Computed values

LaMn2Rh3 (P6/mmm) | DFT-r2SCAN | mean Bader basin volume (La): 21.2 Å³ | mean Bader basin volume (Mn): 12.1 Å³ | mean Bader basin volume (Rh): 20.0 Å³
La3Pt6Ga2 (Im-3m) | DFT-r2SCAN | states at the Fermi level: 0.51 per eV per atom
Sn3C (P-3m1) | DFT-r2SCAN | volume: 24.0 Å³/atom
Na2FeSe2 (Ibam) | DFT-r2SCAN | mean spins with what they induce (Fe): 4 μB
LiSb3O4I2 (Amm2) | r2SCAN+rVV10 | formation energy: -1.29 eV/atom
Sc3AlC4 (Cm), spin-orbit: if heavy | linear response in r2SCAN | electron-phonon coupling λ: 0.31
CoIr3 (Imm2) | DFT-r2SCAN | unscreened plasma energy of free electrons: 6.14 eV | least unscreened plasma energy over polarisations: 5.49 eV | plasmonic quality −ε1/ε2 at 633 nm: 0.18 | sunlight absorbed by an opaque piece: 30 % | daylight through a 10 nm film: 10 % | width of hyperbolic range: 0.00 eV
ordered BaTe0.75Se0.25 (Pmmm), temperature: 600 K | r2SCAN+rVV10 | lattice thermal conductivity (a): 2.0 W/(m K) | lattice thermal conductivity (b): 2.1 W/(m K) | lattice thermal conductivity (c): 2.0 W/(m K)